First-principles data

orthorhombic DyMgB4 (space group #65) / r2SCAN / ρ(300 K) for 8 nm × 8 nm wire from r2SCAN 16.5 μΩ-cm